CoMn2O4Si [Cm, #8] was studied in r²SCAN+U and HSE06, where its maximum longitudinal piezoelectric coefficient e33* equals 0.62 C/m², its highest longitudinal piezoelectric charge constant d equals 12.5 pC/N, its maximum shear piezoelectric coefficient d equals 14.4 pC/N, its unsigned hydrostatic piezo coefficient dh equals 4.2 pC/N, its max. longitudinal piezo voltage constant g equals 129 mV m/N and its maximum thickness-mode electromechanical coupling coefficient k_t² equals 2.9 %.

NH4BePO4 (beryllium ammonium phosphate) [Pna2_1, #33] was studied in r2SCAN, where its maximum longitudinal piezoelectric coefficient e33* equals 0.30 C/m², its highest longitudinal piezoelectric charge constant d equals 2.4 pC/N, its unsigned hydrostatic piezo coefficient dh equals 3.0 pC/N, its max. longitudinal piezo voltage constant g equals 42.4 mV m/N, its maximum thickness-mode electromechanical coupling coefficient k_t² equals 1.2 % and its maximum squared thickness-shear coupling factor equals 1.2 %.

Within r2SCAN, CdGe2P4Zn [I-4, #82] is found to have a maximum longitudinal piezoelectric coefficient e33* of 0.02 C/m², a highest longitudinal piezoelectric charge constant d of 0.1 pC/N, a maximum shear piezoelectric coefficient d of 1.6 pC/N, an unsigned hydrostatic piezo coefficient dh of 0.0 pC/N, a max. longitudinal piezo voltage constant g of 1.3 mV m/N and a maximum thickness-mode electromechanical coupling coefficient k_t² of 0.0 %.

Within r2SCAN, AuPSi [R3m, #160] is found to have a maximum longitudinal piezoelectric coefficient e33* of 0.17 C/m², a highest longitudinal piezoelectric charge constant d of 1.2 pC/N, a maximum shear piezoelectric coefficient d of 2.0 pC/N, an unsigned hydrostatic piezo coefficient dh of 0.3 pC/N, a max. longitudinal piezo voltage constant g of 10.5 mV m/N and a maximum thickness-mode electromechanical coupling coefficient k_t² of 0.1 %.

half-Heusler GaLiSi was studied in r2SCAN, where its maximum longitudinal piezoelectric coefficient e33* equals 0.15 C/m², its highest longitudinal piezoelectric charge constant d equals 1.1 pC/N, its maximum shear piezoelectric coefficient d equals 2.0 pC/N, its unsigned hydrostatic piezo coefficient dh equals 0.0 pC/N, its max. longitudinal piezo voltage constant g equals 6.5 mV m/N and its maximum thickness-mode electromechanical coupling coefficient k_t² equals 0.1 %.

O6SrTeV [P312, #149] was studied in r²SCAN and HSE06, where its maximum longitudinal piezoelectric coefficient e33* equals 0.18 C/m², its highest longitudinal piezoelectric charge constant d equals 2.4 pC/N, its maximum shear piezoelectric coefficient d equals 5.5 pC/N, its unsigned hydrostatic piezo coefficient dh equals 0.0 pC/N, its max. longitudinal piezo voltage constant g equals 18.8 mV m/N and its maximum thickness-mode electromechanical coupling coefficient k_t² equals 0.1 %.

BiMoO4 [Pnc2] was studied in r²SCAN+U and HSE06, where its maximum longitudinal piezoelectric coefficient e33* equals 3.94 C/m², its highest longitudinal piezoelectric charge constant d equals 45.0 pC/N, its maximum shear piezoelectric coefficient d equals 103 pC/N, its unsigned hydrostatic piezo coefficient dh equals 26.2 pC/N, its max. longitudinal piezo voltage constant g equals 85.1 mV m/N and its maximum thickness-mode electromechanical coupling coefficient k_t² equals 25.2 %.